First-principles data

monoclinic Mg<sub>4</sub>Rh<sub>2</sub>In<sub>3</sub> (No. 12) / r²SCAN / real part of the relative permittivity at 633 nm: -3.8 / imaginary dielectric function ε<sub>2</sub>(633 nm): 14
Hf2SiAs3 (P-4m2) / r²SCAN / real part of the relative permittivity at 633 nm: 9.8 / imaginary dielectric function ε<sub>2</sub>(633 nm): 18
orthorhombic Sr<sub>2</sub>PdSi (No. 38) / r²SCAN / real part of the relative permittivity at 633 nm: -0.67 / imaginary dielectric function ε<sub>2</sub>(633 nm): 11
ThPt4Ge12 (Im-3) / r²SCAN / real part of the relative permittivity at 633 nm: 6.0 / imaginary dielectric function ε<sub>2</sub>(633 nm): 24
tetragonal TiMn<sub>2</sub>B<sub>2</sub> (No. 139) / r²SCAN / real part of the relative permittivity at 633 nm: 9.8 / imaginary dielectric function ε<sub>2</sub>(633 nm): 26
tetragonal Ca<sub>2</sub>Ni<sub>3</sub>RuSi<sub>4</sub> (No. 115) / r²SCAN / real part of the relative permittivity at 633 nm: -6.8 / imaginary dielectric function ε<sub>2</sub>(633 nm): 17
orthorhombic Pd<sub>2</sub>AgAu<sub>5</sub> (No. 55) / r²SCAN / real part of the relative permittivity at 633 nm: -7.4 / imaginary dielectric function ε<sub>2</sub>(633 nm): 13
Sr2Pd6As3 (P-62m) / r²SCAN / real part of the relative permittivity at 633 nm: 1.9 / imaginary dielectric function ε<sub>2</sub>(633 nm): 19
orthorhombic Mg<sub>5</sub>VRh<sub>6</sub> (No. 65) / r²SCAN / real part of the relative permittivity at 633 nm: -1.1 / imaginary dielectric function ε<sub>2</sub>(633 nm): 27
orthorhombic Y<sub>5</sub>Rh<sub>6</sub>In (No. 71) / r²SCAN / real part of the relative permittivity at 633 nm: -3.5 / imaginary dielectric function ε<sub>2</sub>(633 nm): 11
rhombohedral Sc<sub>4</sub>Ir<sub>3</sub>Ag (No. 166) / r²SCAN / real part of the relative permittivity at 633 nm: -6.9 / imaginary dielectric function ε<sub>2</sub>(633 nm): 14
Sc3PTe2 (C2/c) / r²SCAN / real part of the relative permittivity at 633 nm: 4.9 / imaginary dielectric function ε<sub>2</sub>(633 nm): 4.7